{"formula": "Ga2AlIn3P6", "sg": "C2/m", "xc": "GGA-PBEsol", "avg. distance from Al to its 6 NNs [Å]": 2.533, "avg. distance from Ga to its 6 NNs [Å]": 2.559}